Simulation summary

When K₂PrI₅ (Pnma) is calculated with r2SCAN+rVV10 shifted to the HSE06 gap, the refractive index n (λ → ∞) is 2.02, the optical dielectric constant is 4.08, the n(589 nm) is 2.10, the zero-frequency electronic birefringence Δn(0) is 0.028, the birefringence (λ = 589 nm) is 0.034 and the Abbe's number is 18.
Experimentally, CoF3 (R-3c) has an ordered moment of 4.4 μB (for Co, 4.2 K). We ran r2SCAN+U on CoF3 (C2/c) and found that its maximum local spin magnetic moment μ_spin within a sphere is 3.11 Bohr magnetons, its average spin splitting in the highest 1 eV of occupied states is 0.061 eV, its mean spin-splitting energy over the first 1 eV of the unoccupied bands is 0.029 eV and its energy difference E_non-AM − EAM between the most stable non-altermagnetic and altermagnetic orders is 35 meV per magnetic atom.
When CaZn₂Sb₂ (P3̄m1) is calculated with r2SCAN + spin-orbit coupling (remark: The undoped crystal's own electrons and holes change the coefficient by 10 μV/K or more up to 10¹⁹ per cm³ at 300 K, up to 10¹⁹ at 600 K and up to 10²⁰ at 900 K, and the second set's often at heavier doping and lower temperature too. Those values, of which some even have their sign reversed, hang on the overlap, and on giving electrons and holes the same relaxation time. r2SCAN can close a real gap. HSE06 gives these bands a gap of 0.27 eV), the intrinsic σ/τ at 300 K is 1.4 ×10¹⁸ per Ω m s, the intrinsic σ/τ at 600 K is 3.9 ×10¹⁸ per Ω m s and the intrinsic σ/τ at 900 K is 7.6 ×10¹⁸ per Ω m s.
We ran PET-OMAD-S (machine-learned potential) on ordered V₅In₀.₅Ga₀.₅ (C2/m) (-2% biaxial strain in the (100) plane) and found that its lowest Γ-point phonon frequency excluding acoustic modes (imaginary reported as negative) is 84.57 1/cm.
When Ba2Mg3ZnGe4 (P-4m2) is calculated with r²SCAN, the unscreened Drude ħω_p is 4.56 eV, the minimum Drude plasma frequency over polarization directions is 0.66 eV, the lowest volume plasmon energy Ep is 11.94 eV, the solar absorptance of an opaque sample is 48 %, the T_lum (film thickness 10 nm) is 28 % and the hyperbolic bandwidth is 1.02 eV.
We ran r2SCAN + spin-orbit coupling on K₂Na₂HgAs₂ (R3̄m) and found that its spin splitting of the valence band is 0.00 meV, its spin-splitting parameter α of the valence band is 0.00 eV Å, its conduction-band spin splitting is 0.00 meV and its conduction-band spin-splitting constant α is 0.00 eV Å.
When Li5Mn2CrO8 (C2/m) is calculated with r2SCAN+U, the dNN(Mn–O) is 1.89 Å, the dNN(Cr–O) is 1.97 Å and the dNN(Li–O) is 2.02 Å.
We ran r2SCAN shifted to the HSE06 gap on LiBa4Bi3O12 (Im-3m) and found that its refractive index n (λ → ∞) is 2.14, its optical dielectric constant is 4.59, its n(589 nm) is 2.31, its photon energy hν at the 1 per micron onset of direct absorption is 2.33 eV, its calculated absorption threshold measured from the band-gap energy is 0.40 eV and its photon energy hν at the 10 per micron onset of direct absorption is 3.24 eV.
When Ba₂Rh₂Cu (Immm) is calculated with r²SCAN, the barium 5p occupation number per atom is 5.9, the centre of gravity of the occupied Ba 5p states with respect to the Fermi energy is -13.39 eV, the rhodium 4d occupation number per atom is 8.8, the centre of gravity of the occupied Rh 4d states with respect to the Fermi energy is -1.54 eV, the copper 3d occupation number per atom is 9.7 and the centre of gravity of the occupied Cu 3d states with respect to the Fermi energy is -2.68 eV.
When GeSiTe₃ (P1̄) is calculated with r2SCAN+D4, the magnetization M is 0.0 μB per atom.
We ran r²SCAN on LuMn6Ge6 (P6/mmm) (remark: metallic, and in good metals electrons carry most of the heat) and found that its Pugh's ductility index (B/G) is 1.38, its longitudinal acoustic velocity is 5.68 km/s, its transverse elastic wave velocity vt is 3.45 km/s, its average sound speed v_avg is 3.81 km/s, its Debye temperature TD is 467 K and its minimal lattice thermal conductivity (k_min) is 1.2 W/(m K).
We ran optB88-vdW on BaVNiP₂ (I4̄m2) (+1.6% biaxial strain in the (110) plane, other dimensions held) and found that its DOS near EF (about ±0.2 eV) is 0.421 states/eV per atom, its spin polarization near EF is 54.61 % and its highest spin moment of any atom is 0.984 Bohr magnetons.
We ran r²SCAN on the (131) surface of PtZn4 (Cmcm) and found that its work function is 4.5 eV.
We ran r2SCAN + spin-orbit coupling on hole transport in LaNbO₃(TeO₃) (P1̄) (remark: The holes are so heavy that they may hop rather than move in bands, which the calculation assumes) and found that its largest ratio of power factor to scattering time at 300 K is 5.1 ×10¹⁰ W/(m K² s), its largest ratio of power factor to scattering time at 600 K is 4.1 ×10¹⁰ W/(m K² s) and its largest ratio of power factor to scattering time at 900 K is 4.4 ×10¹⁰ W/(m K² s).
We ran r²SCAN on Tl₂HgCdF₆ (C2/m) and found that its Bader partial charge averaged over Tl sites is 0.89 e, its Bader partial charge averaged over Hg sites is 1.31 e, its Bader partial charge averaged over Cd sites is 1.49 e and its Bader partial charge averaged over F sites is -0.77 e.
We ran r2SCAN + spin-orbit coupling on conduction electrons in strontium aluminate (P6₃) and found that its largest ratio of power factor to scattering time at 300 K is 2.7 ×10¹⁰ W/(m K² s), its largest ratio of power factor to scattering time at 600 K is 7.5 ×10¹⁰ W/(m K² s) and its largest ratio of power factor to scattering time at 900 K is 14 ×10¹⁰ W/(m K² s).
We ran r²SCAN on Pr2Ir3Al9 (Cmcm) (remark: 4f moments left out) and found that its magnetization M is 0.0 μB per atom.
When LiBeAs (P6₃/mmc) is calculated with HSE (remark: doubtful: it includes the strain energy of another functional's geometry), the formation energy is 0.0 eV atom⁻¹.
We ran PET-MAD, harmonic, on a structure that the potential relaxed and DFT didn't on TiPd₃Si₃ (Cmcm) and found that its minimum optical mode frequency at Γ from a machine-learning force field (MLFF, imaginary modes negative) is 86 1/cm, its highest zone-centre mode wavenumber from an ML force field neglecting LO/TO splitting is 504 1/cm, its MLIP-predicted frequency of the softest cell-doubling mode (negative for an unstable mode) is 50 1/cm, its largest imaginary phonon frequency from a machine-learning potential (given as negative, 0 if none) is 0 1/cm, its highest phonon frequency from a machine-learned interatomic potential is 504 1/cm and its average vibrational frequency calculated with a machine-learned force field is 214 1/cm.
We ran r2SCAN + spin-orbit coupling on Th₂Re₂Si₂C (C2/m) (remark: The undoped crystal's own electrons and holes change the coefficient by 10 μV/K or more up to 10²¹ per cm³ at 300 K, up to 10²¹ at 600 K and up to 10²¹ at 900 K, and the second set's often at heavier doping and lower temperature too. Those values, of which some even have their sign reversed, hang on the overlap, and on giving electrons and holes the same relaxation time. r2SCAN can close a real gap. HSE06 gives these bands no gap) and found that its intrinsic σ/τ at 300 K is 46 ×10¹⁸ per Ω m s, its intrinsic σ/τ at 600 K is 52 ×10¹⁸ per Ω m s and its intrinsic σ/τ at 900 K is 59 ×10¹⁸ per Ω m s.
When Gd₂TeS₂ (P3̄m1) (at 300 K) is calculated with r2SCAN+rVV10, the upper cut-off frequency enclosing 50% of the integrated spectral thermal conductivity κ(ω) is 52 1/cm and the upper cut-off frequency enclosing 90% of the integrated spectral thermal conductivity κ(ω) is 104 1/cm.
When the (110) tetragonal spinel manganese orthotitanate surface (top layer a half-occupied layer of Mn, then O, from the bulk band edges) is calculated with HSE, the surface EA is 2.4 eV.
We ran r²SCAN on La₃Mg₄Rh₄ (Immm) and found that its hyperbolic bandwidth is 0.00 eV and its average interband contribution to Im(ε) in the 800–2500 nm range is 39.
When strontium hexafluorozirconate (Cmme) is calculated with r²SCAN, the density is 4.41 g cm⁻³.